DFT results

| Formula | Space group | System | measured | Functional | Remark | Result |
|---|---|---|---|---|---|---|
| wurtzite CdSe | P63mc | -3% biaxial strain in the (0001) plane | unstrained CdSe (P63mc): hole mass = 0.6 m_e (density-of-states) | r2SCAN+rVV10 | - | hole eff. mass (directional harmonic avg.) 0.255 m₀ |
| SrCaMg4Sb4 | C2/m | - | - | AM05 | - | hole eff. mass (directional harmonic avg.) 0.206 m₀; largest normal-mode wavenumber at the simulation cell's Brillouin-zone center 286.3 1/cm; energy relative to the composition-weighted average of CaMg2Sb2 and SrMg2Sb2 in their P-3m1 forms 3.823 meV per atom |
| Se (selenium) | P3121, trigonal | +1.5% equibiaxial strain in (0001) | unstrained Se (trigonal, P3121): hole mass = 1.4 m_e (density-of-states) | PBEsol+D3(BJ) | doubtful: the gap is so narrow that the bands may be inverted | hole eff. mass (directional harmonic avg.) 0.138 m₀ |
| Nb2 O9 Pb3 Sn1 | Pm, monoclinic | - | - | rSCAN | doubtful | hole eff. mass (directional harmonic avg.) 1.626 m₀ |
| Mg1 S1 Se1 Zn1 | P3m1, trigonal | at 1.5 GPa | - | DFT-LDA | - | hole eff. mass (directional harmonic avg.) 0.493 m₀ |
| SnPbO3 | Amm2 | -2.4% biaxial strain in the (001) plane | - | GLLB-SC | - | hole eff. mass (directional harmonic avg.) 0.836 m₀ |
| Al1 In2 N4 Sc1 | I-4m2, tetragonal | - | - | DFT (r2SCAN) | - | hole eff. mass (directional harmonic avg.) 0.839 m₀ |
| cubic lithium bismuthide | - | - | - | DFT (PBE) | - | hole eff. mass (directional harmonic avg.) 0.216 m₀ |
| ordered ZnS0.5Te0.5 | P-4m2, tetragonal | +3.6% equibiaxial strain in (001) | - | TASK | - | hole eff. mass (directional harmonic avg.) 0.338 m₀ |
| ordered AlAs0.5Sb0.5 | P-4m2, tetragonal | +1.5% equibiaxial strain in (001) | - | PBE+D3(BJ) | - | hole eff. mass (directional harmonic avg.) 0.181 m₀; energy relative to the unstrained structure 3.216 meV per atom; ⟨σ_∥⟩ (tension positive) 1.322 GPa |
| Mo1 N2 O2 Ti1 | C2/m, monoclinic | +0.5% equibiaxial strain in (010) | - | DFT (PBE) | - | hole eff. mass (directional harmonic avg.) 1.935 m₀; energy relative to the unstrained structure 0.648 meV per atom; ⟨σ_∥⟩ (tension positive) 1.628 GPa |
| Sr2HfTiO6 | Pmm2 | -1.5% biaxial strain in the (001) plane | - | DFT (r2SCAN) | doubtful | hole eff. mass (directional harmonic avg.) 1.301 m₀ |